First-principles data

V1.75Mn0.25O5 (space group Pmmn), random alloy
functional: r²SCAN+rVV10
site-averaged size of the atomic-sphere spin moment on manganese: 1.54 μ_B

Mn0.75Zr0.25Pt3 (space group No. 221), statistically disordered mixed crystal
functional: r2SCAN meta-GGA
site-averaged size of the atomic-sphere spin moment on manganese: 4.12 μ_B
site-averaged size of the atomic-sphere spin moment on platinum: 0.17 μ_B

FeSn0.5Zr1.5 (space group No. 140), statistically disordered mixed crystal
functional: r2SCAN meta-GGA
remark: The cell didn't keep the structure that is given, since it was strained by 8%, so its values are those of a distorted form
site-averaged size of the atomic-sphere spin moment on iron: 2.41 μ_B
site-averaged size of the atomic-sphere spin moment on zirconium: 0.07 μ_B

Gd0.625Y0.375TaO4 (space group No. 15), statistically disordered mixed crystal
functional: r2SCAN meta-GGA
site-averaged size of the atomic-sphere spin moment on gadolinium: 6.87 μ_B

Lu0.5Y0.5NiO3 (space group No. 14), statistically disordered mixed crystal
functional: r²SCAN+U
site-averaged size of the atomic-sphere spin moment on nickel: 1.07 μ_B

Sn0.938Mn0.062S (space group No. 62), statistically disordered mixed crystal
functional: r²SCAN+rVV10
site-averaged size of the atomic-sphere spin moment on manganese: 4.19 μ_B

GdV0.875Al0.125O3 (space group Pnma), random alloy
functional: r²SCAN+U
site-averaged size of the atomic-sphere spin moment on gadolinium: 6.84 μ_B
site-averaged size of the atomic-sphere spin moment on vanadium: 1.50 μ_B

LaTi0.25Y0.75O3 (space group No. 62), statistically disordered mixed crystal
functional: r²SCAN+U
site-averaged size of the atomic-sphere spin moment on titanium: 0.68 μ_B

Lu2Ru1.25Ti0.75O7 (space group No. 227), statistically disordered mixed crystal
functional: r2SCAN meta-GGA
site-averaged size of the atomic-sphere spin moment on ruthenium: 1.18 μ_B

BaRuCrAs2 (space group No. 139), statistically disordered mixed crystal
functional: r2SCAN meta-GGA
site-averaged size of the atomic-sphere spin moment on chromium: 3.12 μ_B
site-averaged size of the atomic-sphere spin moment on ruthenium: 0.16 μ_B